Computed values

According to DFT (r2SCAN), Sr3B2S6 [C2/c, monoclinic] has a total magnetic moment of 0.00 μB/formula unit.
According to r²SCAN+U+rVV10, MgCu14O16 [P-1, triclinic] has a net magnetic moment of 0.00 μB/formula unit.
According to DFT (r2SCAN), PdNb5Li2 [P4mm, tetragonal] has a total spin moment of 0.00 μB per formula unit.
At the v2-sregTM level, NiMnCsCl6 [P312, trigonal] (remark: another spin order may be lower) shows a total spin moment of 6.00 μB/formula unit.
At the hybrid DFT (HSE06) level, Cd2Nb2O7 [Fd-3m] shows a magnetic moment of 0.00 μB per formula unit.
At the DFT (PBE) level, Ho3Pd4Ge4 [Immm] (remark: 4f moments left out) shows a total spin moment per formula unit of 0.00 μB.
According to DFT (r2SCAN), Ti8C4Bi [C2/m] has a total magnetic moment per formula unit of 0.00 μB.
According to DFT (r2SCAN), Ti4La2O11 [P31c, trigonal] has a total magnetic moment of 0.00 μB per formula unit.
At the optB86b-vdW level, PdSe6I2 [P-1, triclinic] shows a total magnetic moment per formula unit of 0.00 μ_B.
According to BLYP, Ni8CuAu [C2/m] (remark: another spin order may be lower) has a magnetic moment per formula unit of 4.14 μB.
According to DFT (r2SCAN), Zn2CuSr [Cmcm, orthorhombic] has a net moment per formula unit of 0.00 μB.
According to r²SCAN+U, Sr(VO)2(PO4)2 [Fdd2] (remark: the magnetic order is undecided) has a magnetic moment per formula unit of 2.00 μB.
According to rev-vdW-DF2, Ta2Te3 [C2/m, monoclinic] has a total spin moment per formula unit of 0.00 μB.
At the HSEsol level, trirutile Ta2CoO6 (remark: in its own antiferromagnetic order) shows a total spin moment per formula unit of 0.00 μB.
At the DFT (r2SCAN) level, Nb7B4C4 [Immm] shows a magnetic moment of 0.00 μB/formula unit.
At the DFT (r2SCAN) level, Fe2TeS6 [P42/mnm, tetragonal] (remark: another spin order may be lower) shows a total spin moment of 6.01 μB/formula unit.